{"formula": "Au7Sn", "sg": "C2/m, no. 12", "xc": "r2SCAN", "unscreened intraband plasma energy [eV]": 7.04, "minimum unscreened ħω_p over polarizations [eV]": 6.69, "localized surface plasmon resonance quality factor −ε1/ε2 at 633 nm": 1.4, "solar absorptivity of the opaque material [%]": 24, "VLT (10 nm film) [%]": 34, "energy width ΔE of the hyperbolic window [eV]": 0.00}
{"formula": "Sc4IrCu3", "sg": "P4/mmm, no. 123", "xc": "r2SCAN", "DOS at the Fermi level (SOC included) [per eV per atom]": 0.61, "E_coh (SOC) [eV atom⁻¹]": 4.76}
{"formula": "Zr4W2Ga3C3", "sg": "C2/c, no. 15", "xc": "r2SCAN", "volume per atom [Å3/atom]": 15.2}
{"formula": "ZnAlBS4", "sg": "I-4, no. 82", "case": "temperature: 600 K", "xc": "r2SCAN", "cubic anharmonic force as a percentage of the harmonic force at classical thermal displacements": 21, "% of heat-carrying phonon scattering from 4ph processes": 10, "coherence contribution to lattice thermal conductivity in percent": 3}
{"formula": "Pb0.5Ca0.5TiO3/BaTi0.5Zr0.5O3 heterojunction, strained to CaHfO3 (001)", "xc": "a dielectric-dependent hybrid+SOC", "valence band offset (Pb0.5Ca0.5TiO3 relative to BaTi0.5Zr0.5O3) [eV]": 1.322, "computed band gap of Pb0.5Ca0.5TiO3 [eV]": 2.351, "computed band gap of BaTi0.5Zr0.5O3 [eV]": 4.118}
{"formula": "V3O5", "sg": "P-1, no. 2", "xc": "r²SCAN+U", "largest phonon frequency in the Brillouin zone [cm-1]": 750, "maximum ωLO(Γ) [cm-1]": 737, "average phonon frequency [cm-1]": 389, "Debye characteristic temperature from the first moment of the phonon spectrum [K]": 747, "largest gap in the phonon spectrum [cm-1]": 17, "E_ZPE [meV atom⁻¹]": 72.4}
{"formula": "ordered Ga0.2Al0.8Sb", "sg": "No. 44", "case": "gallium-site thulium, optimal growth conditions for forming the defect", "xc": "r²SCAN+rVV10 with HSE06 band edges", "formation energy (EF = Eg/2) [eV]": 1.95}
{"formula": "Ca2Sb2S5", "sg": "P21/c, no. 14", "case": "Li incorporated on the Ca sublattice (Li_Ca), Wyckoff position 4e (0.11, 0.22, 0.31), at the chemical potential limit most favorable to the defect", "xc": "r²SCAN+rVV10 with HSE06 band edges", "formation energy (EF = Eg/2) [eV]": -0.11}
{"formula": "FeP2TeO8", "sg": "P-1", "xc": "r²SCAN+U", "electron effective mass for density of states calculations [m₀]": 3.3, "conduction band effective density of states Nc at room temperature [per cm³]": 1.5e+20, "ΔE to next CB (same spin) [eV]": 0.03, "mdh* [m₀]": 29, "Nv at room temperature [per cm³]": 3.9e+21, "VB1–VB2 splitting in the spin channel of the VBM [eV]": 0.01}
{"formula": "Ba2NiSn6", "sg": "P-3m1", "xc": "r2SCAN", "400–700 nm absorption cross section per volume of a sphere in water in the small-particle limit [μm²/μm³]": 14, "700–1350 nm absorption cross section per volume of a sphere in water in the small-particle limit [μm²/μm³]": 5.0}
{"formula": "Ba2Cd(BO3)2", "sg": "C2/m, no. 12", "xc": "r2SCAN", "ΔE_hull [meV atom⁻¹]": 0.0, "cohesive energy (E_coh) [eV atom⁻¹]": 5.84, "density [g/cm3]": 5.58}
{"formula": "Mg2HgCdSe4", "sg": "I-42m, no. 121", "case": "temperature: 300 K", "xc": "r²SCAN+rVV10", "cubic anharmonic force as a percentage of the harmonic force at classical thermal displacements": 24, "% of heat-carrying phonon scattering from 4ph processes": 28, "coherence contribution to lattice thermal conductivity in percent": 6}